DFT results

r2SCAN run on hexagonal Cu1 Ni3 in P-6m2 finished: formation energy relative to the convex hull = 48 meV per atom, E_coh per atom = 4.41 eV/atom, DOS(EF) = 0.79 per eV per atom, bare Sommerfeld coefficient = 7.44 mJ/(mol K²), crystal density = 9.24 g/cc
r2SCAN run on rhombohedral Ag2 La3 Pd7 in R-3m finished: formation energy relative to the convex hull = 37 meV per atom, E_coh per atom = 4.52 eV/atom, DOS(EF) = 0.48 per eV per atom, bare Sommerfeld coefficient = 13.6 mJ/(mol K²), crystal density = 9.68 g/cc
r2SCAN run on rhombohedral Co15 Ni2 Zr2 in R-3m finished: formation energy relative to the convex hull = 55 meV per atom, E_coh per atom = 4.89 eV/atom, DOS(EF) = 0.78 per eV per atom, bare Sommerfeld coefficient = 35.0 mJ/(mol K²), crystal density = 8.58 g/cc
PBEsol+DMFT run on TiSi2-type titanium digermanide (TiGe2) finished: Sommerfeld parameter γ = 2.865 mJ/(mol K²)
PBEsol+DMFT run on trigonal N3 Nb1 Ta1 V1 in P3m1, +1% (0001) biaxial strain finished: Sommerfeld parameter γ = 1.086 mJ/(mol K²)
r2SCAN run on rhombohedral CsBrF6 (caesium hexafluorobromate) in R-3 finished: vib. entropy (50 K) = 53.6 J/(mol K), vib. entropy (100 K) = 116.8 J/(mol K), vib. entropy (200 K) = 211.2 J/(mol K), vib. entropy (298 K) = 277.6 J/(mol K), vib. entropy (600 K) = 407.2 J/(mol K), vib. entropy (1000 K) = 506.4 J/(mol K)
r2SCAN run on orthorhombic F5 Ga1 Mg1 in P212121 finished: vib. entropy (50 K) = 7.0 J/(mol K), vib. entropy (100 K) = 32.2 J/(mol K), vib. entropy (200 K) = 93.1 J/(mol K), vib. entropy (298 K) = 144.2 J/(mol K), vib. entropy (600 K) = 252.7 J/(mol K), vib. entropy (1000 K) = 338.8 J/(mol K)
r2SCAN+U run on tetragonal La1 Ni1 O2 in P4/mmm finished: constant-volume heat capacity at 50 K = 19.2 J/(mol K), constant-volume heat capacity at 100 K = 46.4 J/(mol K), constant-volume heat capacity at 200 K = 74.8 J/(mol K), constant-volume heat capacity at 298 K = 86.4 J/(mol K), constant-volume heat capacity at 600 K = 96.0 J/(mol K), constant-volume heat capacity at 1000 K = 98.4 J/(mol K)